Computed values

Formula, Symmetry, Theory, Result
orthorhombic CmRuCu, "Imma, no. 74", r2SCAN, plasma frequency 3.63 eV; rms Fermi velocity 3.61 ×10⁵ m/s; resistivity times mean free path 14.5 ×10⁻¹⁶ Ω m²; lowest plasma frequency 2.68 eV; highest plasma frequency 4.95 eV; resistivity times mean free path along best axis 8.12 ×10⁻¹⁶ Ω m²
BaPtP, P21/c, r²SCAN+rVV10, plasma frequency 0.74 eV; rms Fermi velocity 3.41 ×10⁵ m/s; resistivity times mean free path 323 ×10⁻¹⁶ Ω m²; lowest plasma frequency 0.25 eV; highest plasma frequency 0.91 eV; resistivity times mean free path along best axis 212 ×10⁻¹⁶ Ω m²
trigonal PtIr2, "P-3m1, no. 164", r2SCAN, plasma frequency 8.22 eV; rms Fermi velocity 5.83 ×10⁵ m/s; resistivity times mean free path 4.73 ×10⁻¹⁶ Ω m²; lowest plasma frequency 7.26 eV; highest plasma frequency 8.65 eV; resistivity times mean free path along best axis 4.35 ×10⁻¹⁶ Ω m²
Ag2Zn, P-62m, r2SCAN, plasma frequency 7.40 eV; rms Fermi velocity 11.5 ×10⁵ m/s; resistivity times mean free path 11.0 ×10⁻¹⁶ Ω m²; lowest plasma frequency 7.17 eV; highest plasma frequency 7.51 eV; resistivity times mean free path along best axis 10.9 ×10⁻¹⁶ Ω m²
monoclinic Au3IrBa7, "Cm, no. 8", r2SCAN, plasma frequency 1.41 eV; rms Fermi velocity 2.31 ×10⁵ m/s; lowest plasma frequency 1.27 eV; highest plasma frequency 1.63 eV
rhombohedral ScZn3Cs2F12, "R-3m, no. 166", r2SCAN, plasma frequency 1.34 eV; rms Fermi velocity 2.37 ×10⁵ m/s; resistivity times mean free path 65.6 ×10⁻¹⁶ Ω m²; lowest plasma frequency 0.10 eV; highest plasma frequency 1.64 eV; resistivity times mean free path along best axis 43.8 ×10⁻¹⁶ Ω m²
orthorhombic Al5Cu3Sc2, "Cmc21, no. 36", r2SCAN, plasma frequency 3.50 eV; rms Fermi velocity 4.48 ×10⁵ m/s; resistivity times mean free path 19.5 ×10⁻¹⁶ Ω m²; lowest plasma frequency 1.90 eV; highest plasma frequency 4.70 eV; resistivity times mean free path along best axis 11.5 ×10⁻¹⁶ Ω m²
Ba3Pd3Zn, Cmcm, r2SCAN, plasma frequency 2.33 eV; rms Fermi velocity 3.34 ×10⁵ m/s; resistivity times mean free path 32.7 ×10⁻¹⁶ Ω m²; lowest plasma frequency 2.14 eV; highest plasma frequency 2.63 eV; resistivity times mean free path along best axis 26.0 ×10⁻¹⁶ Ω m²
Nb2IrSi2, P4/mbm, r2SCAN, plasma frequency 2.88 eV; rms Fermi velocity 2.33 ×10⁵ m/s; resistivity times mean free path 14.6 ×10⁻¹⁶ Ω m²; lowest plasma frequency 2.70 eV; highest plasma frequency 3.21 eV; resistivity times mean free path along best axis 12.1 ×10⁻¹⁶ Ω m²
BaCu2As4, Fddd, r2SCAN, plasma frequency 2.13 eV; rms Fermi velocity 3.92 ×10⁵ m/s; resistivity times mean free path 45.4 ×10⁻¹⁶ Ω m²; lowest plasma frequency 2.06 eV; highest plasma frequency 2.19 eV; resistivity times mean free path along best axis 42.6 ×10⁻¹⁶ Ω m²
orthorhombic AlGa2Mg8, "Immm, no. 71", r2SCAN, plasma frequency 5.41 eV; rms Fermi velocity 8.02 ×10⁵ m/s; resistivity times mean free path 14.4 ×10⁻¹⁶ Ω m²; lowest plasma frequency 5.21 eV; highest plasma frequency 5.61 eV; resistivity times mean free path along best axis 13.5 ×10⁻¹⁶ Ω m²
orthorhombic PdMnSr4O8, "Cmmm, no. 65", r²SCAN+U, plasma frequency 1.14 eV; rms Fermi velocity 2.26 ×10⁵ m/s; resistivity times mean free path 136 ×10⁻¹⁶ Ω m²; lowest plasma frequency 0.37 eV; highest plasma frequency 1.38 eV; resistivity times mean free path along best axis 105 ×10⁻¹⁶ Ω m²
monoclinic BiY2O5, "P21/c, no. 14", r2SCAN, plasma frequency 0.76 eV; rms Fermi velocity 2.45 ×10⁵ m/s; resistivity times mean free path 227 ×10⁻¹⁶ Ω m²; lowest plasma frequency 0.20 eV; highest plasma frequency 1.28 eV; resistivity times mean free path along best axis 84.1 ×10⁻¹⁶ Ω m²
rhombohedral NiCo2Cr, "R-3m, no. 166", r2SCAN, plasma frequency 3.19 eV; rms Fermi velocity 2.26 ×10⁵ m/s; resistivity times mean free path 12.8 ×10⁻¹⁶ Ω m²; lowest plasma frequency 3.12 eV; highest plasma frequency 3.32 eV; resistivity times mean free path along best axis 12.1 ×10⁻¹⁶ Ω m²
tetragonal ZnNi2Mg, "I4/mmm, no. 139", r2SCAN, plasma frequency 6.06 eV; rms Fermi velocity 8.07 ×10⁵ m/s; resistivity times mean free path 11.0 ×10⁻¹⁶ Ω m²; lowest plasma frequency 5.09 eV; highest plasma frequency 7.64 eV; resistivity times mean free path along best axis 6.75 ×10⁻¹⁶ Ω m²
tetragonal PtV2Ta, "P42/mmc, no. 131", r2SCAN, plasma frequency 2.49 eV; rms Fermi velocity 2.10 ×10⁵ m/s; resistivity times mean free path 18.2 ×10⁻¹⁶ Ω m²; lowest plasma frequency 2.43 eV; highest plasma frequency 2.61 eV; resistivity times mean free path along best axis 16.3 ×10⁻¹⁶ Ω m²
La2MnCuN, P4/mmm, r2SCAN, plasma frequency 3.08 eV; rms Fermi velocity 3.15 ×10⁵ m/s; resistivity times mean free path 17.6 ×10⁻¹⁶ Ω m²; lowest plasma frequency 2.85 eV; highest plasma frequency 3.19 eV; resistivity times mean free path along best axis 16.0 ×10⁻¹⁶ Ω m²
hexagonal TlPdNd, "P-62m, no. 189", r2SCAN, plasma frequency 3.33 eV; rms Fermi velocity 3.77 ×10⁵ m/s; resistivity times mean free path 19.4 ×10⁻¹⁶ Ω m²; lowest plasma frequency 2.84 eV; highest plasma frequency 4.14 eV; resistivity times mean free path along best axis 11.9 ×10⁻¹⁶ Ω m²
orthorhombic RhTbGe, "Pnma, no. 62", r2SCAN, plasma frequency 3.09 eV; rms Fermi velocity 4.06 ×10⁵ m/s; resistivity times mean free path 21.8 ×10⁻¹⁶ Ω m²; lowest plasma frequency 2.69 eV; highest plasma frequency 3.56 eV; resistivity times mean free path along best axis 15.9 ×10⁻¹⁶ Ω m²
Y2Ir3Ge5, Cmc21, r2SCAN, plasma frequency 3.42 eV; rms Fermi velocity 4.66 ×10⁵ m/s; resistivity times mean free path 20.8 ×10⁻¹⁶ Ω m²; lowest plasma frequency 1.93 eV; highest plasma frequency 5.09 eV; resistivity times mean free path along best axis 9.92 ×10⁻¹⁶ Ω m²
YCu6Si2, P4/mmm, r2SCAN, plasma frequency 5.68 eV; rms Fermi velocity 7.22 ×10⁵ m/s; resistivity times mean free path 11.4 ×10⁻¹⁶ Ω m²; lowest plasma frequency 5.55 eV; highest plasma frequency 5.94 eV; resistivity times mean free path along best axis 10.8 ×10⁻¹⁶ Ω m²
TiNb3Cr8, P3m1, r2SCAN, plasma frequency 2.67 eV; rms Fermi velocity 2.42 ×10⁵ m/s; resistivity times mean free path 18.5 ×10⁻¹⁶ Ω m²; lowest plasma frequency 2.05 eV; highest plasma frequency 2.94 eV; resistivity times mean free path along best axis 16.4 ×10⁻¹⁶ Ω m²
tetragonal SnIn8Mg5, "I-4, no. 82", r2SCAN, plasma frequency 3.78 eV; rms Fermi velocity 6.17 ×10⁵ m/s; resistivity times mean free path 23.4 ×10⁻¹⁶ Ω m²; lowest plasma frequency 3.71 eV; highest plasma frequency 3.81 eV; resistivity times mean free path along best axis 22.9 ×10⁻¹⁶ Ω m²
tetragonal PtY4, "I4/m, no. 87", r2SCAN, plasma frequency 2.40 eV; rms Fermi velocity 3.35 ×10⁵ m/s; resistivity times mean free path 30.5 ×10⁻¹⁶ Ω m²; lowest plasma frequency 1.76 eV; highest plasma frequency 3.32 eV; resistivity times mean free path along best axis 17.7 ×10⁻¹⁶ Ω m²
hexagonal SnHgSr, "P63mc, no. 186", r2SCAN, plasma frequency 1.42 eV; rms Fermi velocity 5.46 ×10⁵ m/s; resistivity times mean free path 155 ×10⁻¹⁶ Ω m²; lowest plasma frequency 1.10 eV; highest plasma frequency 1.56 eV; resistivity times mean free path along best axis 138 ×10⁻¹⁶ Ω m²
cubic SnPdAs, "F-43m, no. 216", r2SCAN, plasma frequency 6.14 eV; rms Fermi velocity 7.16 ×10⁵ m/s; resistivity times mean free path 9.92 ×10⁻¹⁶ Ω m²
rhombohedral PtNiBa2, "R3m, no. 160", r²SCAN+rVV10, plasma frequency 2.35 eV; rms Fermi velocity 3.99 ×10⁵ m/s; resistivity times mean free path 39.0 ×10⁻¹⁶ Ω m²; lowest plasma frequency 2.25 eV; highest plasma frequency 2.53 eV; resistivity times mean free path along best axis 38.7 ×10⁻¹⁶ Ω m²
tetragonal IrLaPF, "P4/nmm, no. 129", r2SCAN, plasma frequency 0.77 eV; rms Fermi velocity 2.27 ×10⁵ m/s; resistivity times mean free path 203 ×10⁻¹⁶ Ω m²; lowest plasma frequency 0.60 eV; highest plasma frequency 0.85 eV; resistivity times mean free path along best axis 169 ×10⁻¹⁶ Ω m²
rhombohedral Zn2AgMg4Ba, "R-3m, no. 166", r2SCAN, plasma frequency 4.84 eV; rms Fermi velocity 7.27 ×10⁵ m/s; resistivity times mean free path 17.0 ×10⁻¹⁶ Ω m²; lowest plasma frequency 2.47 eV; highest plasma frequency 5.66 eV; resistivity times mean free path along best axis 12.9 ×10⁻¹⁶ Ω m²
orthorhombic Bi2PdMg2, "Ibam, no. 72", r2SCAN, plasma frequency 4.12 eV; rms Fermi velocity 6.19 ×10⁵ m/s; resistivity times mean free path 18.9 ×10⁻¹⁶ Ω m²; lowest plasma frequency 3.90 eV; highest plasma frequency 4.36 eV; resistivity times mean free path along best axis 17.5 ×10⁻¹⁶ Ω m²
orthorhombic Zn10Cu2Sr, "Fmmm, no. 69", r2SCAN, plasma frequency 5.79 eV; rms Fermi velocity 7.18 ×10⁵ m/s; resistivity times mean free path 11.5 ×10⁻¹⁶ Ω m²; lowest plasma frequency 5.43 eV; highest plasma frequency 6.45 eV; resistivity times mean free path along best axis 9.90 ×10⁻¹⁶ Ω m²
tetragonal Ru5Mo2SiB2, "P4/mbm, no. 127", r2SCAN, plasma frequency 3.32 eV; rms Fermi velocity 3.16 ×10⁵ m/s; resistivity times mean free path 15.5 ×10⁻¹⁶ Ω m²; lowest plasma frequency 2.40 eV; highest plasma frequency 4.65 eV; resistivity times mean free path along best axis 8.35 ×10⁻¹⁶ Ω m²